First-principles data

crystal & space group & theory & formation enthalpy [eV per atom] \\
\hline
Ag2Na2PuTe4 & #12 & r2SCAN+rVV10 & -0.82 \\
C14H18F6N2O2 & #2 & r2SCAN+rVV10 & -0.54 \\
ordered Ru5Si0.5Ge0.5 & #12 & hybrid DFT (HSE06) & 0.01 \\
ordered Ba0.5Sr0.25Ca0.25Te & #139 & PET-OMat-S+D3(BJ) (machine-learned potential) & -1.70 \\